- orthorhombic LaRu$_2$CP (space group Cmcm): r2SCAN product of λ and the phonons' mean square energy in r2SCAN 341 meV², logarithmic mean energy of the phonons that couple in r2SCAN 23.4 meV